DFT results

Formula & Symmetry & Theory & Remark & Result \\
\hline
FeMoTe$_2$ & P3m1 & DFT-r2SCAN & With all its spins parallel, the crystal lies 33 meV per spin above this order in r2SCAN+rVV10, which is far less than in the model. So its spins don't follow the model, and none of these values can be relied on & average local spin moment of iron inside atom-centered spheres 1.40 μ_B \\
Y$_4$CoAl & F-43m & DFT-r2SCAN & - & average local spin moment of cobalt inside atom-centered spheres 0.60 μ_B \\
FeRh$_2$O$_6$ & P-31m & DFT-r2SCAN & - & average local spin moment of iron inside atom-centered spheres 3.73 μ_B \\